Computed values

Crystal, Space group, Theory, Result
SnAg₂Te₃, Fdd2, DFT (PBEsol), unit cell volume (Z = 16) 3107 Å³; volume per atom 32.36 Å³
La₈SiBi₃Te₄, R3̄m, r²SCAN+rVV10, "unit-cell volume (hexagonal axes, 48 atoms) 1654 Å³"
C₂H₆Br₅SeTa, Cmc2₁, r²SCAN+rVV10+SOC, volume of the conventional unit cell 1175 Å³; number of formula units Z 4
Ni₆GeSi, P4/mmm, DFT (PBE), unit cell volume (8 atoms) 88.95 Å³
NbTiO₄, I4₁md, r²SCAN+U, cell volume 273.8 Å³; number of formula units Z 4
TiAgTe₂, Cm, DFT (PBEsol), unit cell volume 197.0 Å³; number of formula units Z 2; volume per atom 24.63 Å³
CSi₅, R32, hybrid DFT (HSE06), "conventional cell volume (hexagonal axes, 36 atoms) 579.1 Å³; volume per atom 16.09 Å³"
Mg₃LiSc₈, Cm, DFT (PBEsol), unit cell volume (Z = 2) 546.1 Å³; volume per atom 22.75 Å³